First-principles data

Sn2ZrSe4 (No. 55), electrons / HSE06 with spin–orbit coupling / Seebeck coefficient at room temperature and a carrier concentration of 1e+18 cm⁻³: -610 uV/K / Seebeck coefficient at room temperature and a carrier concentration of 1e+19 cm⁻³: -412 uV/K / Seebeck coefficient at room temperature and a carrier concentration of 1e+20 cm⁻³: -220 uV/K / Seebeck coefficient at room temperature and a carrier concentration of 1e+21 cm⁻³: -34 uV/K
DySBr (No. 59), electrons / r2SCAN with spin–orbit coupling / Seebeck coefficient at room temperature and a carrier concentration of 1e+18 cm⁻³: -519 uV/K / Seebeck coefficient at room temperature and a carrier concentration of 1e+19 cm⁻³: -328 uV/K / Seebeck coefficient at room temperature and a carrier concentration of 1e+20 cm⁻³: -185 uV/K / Seebeck coefficient at room temperature and a carrier concentration of 1e+21 cm⁻³: -95 uV/K
GaInSr2S5 (No. 36), electrons / r2SCAN with spin–orbit coupling / Seebeck coefficient at room temperature and a carrier concentration of 1e+18 cm⁻³: -442 uV/K / Seebeck coefficient at room temperature and a carrier concentration of 1e+19 cm⁻³: -250 uV/K / Seebeck coefficient at room temperature and a carrier concentration of 1e+20 cm⁻³: -98 uV/K / Seebeck coefficient at room temperature and a carrier concentration of 1e+21 cm⁻³: -32 uV/K
Ag5AsSe4 (No. 1), electrons / r2SCAN with spin–orbit coupling (remark: The undoped crystal's own electrons and holes change the coefficient by 10 μV/K or more up to 10¹⁸ per cm³ at 900 K, and the second set's often at heavier doping and lower temperature too. Those values hang on the gap, and on giving electrons and holes the same relaxation time. r2SCAN usually makes a gap too narrow. HSE06 gives these bands a gap of 1.52 eV) / Seebeck coefficient at room temperature and a carrier concentration of 1e+18 cm⁻³: -456 uV/K / Seebeck coefficient at room temperature and a carrier concentration of 1e+19 cm⁻³: -263 uV/K / Seebeck coefficient at room temperature and a carrier concentration of 1e+20 cm⁻³: -105 uV/K / Seebeck coefficient at room temperature and a carrier concentration of 1e+21 cm⁻³: -53 uV/K
SnZrO4 (No. 65), electrons / HSE06 with spin–orbit coupling / Seebeck coefficient at room temperature and a carrier concentration of 1e+18 cm⁻³: -374 uV/K / Seebeck coefficient at room temperature and a carrier concentration of 1e+19 cm⁻³: -187 uV/K / Seebeck coefficient at room temperature and a carrier concentration of 1e+20 cm⁻³: -56 uV/K
PtZnO3 (No. 148), holes / HSE06 with spin–orbit coupling / Seebeck coefficient at room temperature and a carrier concentration of 1e+18 cm⁻³: 725 uV/K / Seebeck coefficient at room temperature and a carrier concentration of 1e+19 cm⁻³: 527 uV/K / Seebeck coefficient at room temperature and a carrier concentration of 1e+20 cm⁻³: 330 uV/K / Seebeck coefficient at room temperature and a carrier concentration of 1e+21 cm⁻³: 146 uV/K
BiSbS3 (Pnma), electrons / HSE06 with spin–orbit coupling / Seebeck coefficient at room temperature and a carrier concentration of 1e+18 cm⁻³: -465 uV/K / Seebeck coefficient at room temperature and a carrier concentration of 1e+19 cm⁻³: -273 uV/K / Seebeck coefficient at room temperature and a carrier concentration of 1e+20 cm⁻³: -114 uV/K
PdBaO3 (No. 186), holes / r2SCAN with spin–orbit coupling / Seebeck coefficient at room temperature and a carrier concentration of 1e+18 cm⁻³: 767 uV/K / Seebeck coefficient at room temperature and a carrier concentration of 1e+19 cm⁻³: 569 uV/K / Seebeck coefficient at room temperature and a carrier concentration of 1e+20 cm⁻³: 370 uV/K / Seebeck coefficient at room temperature and a carrier concentration of 1e+21 cm⁻³: 169 uV/K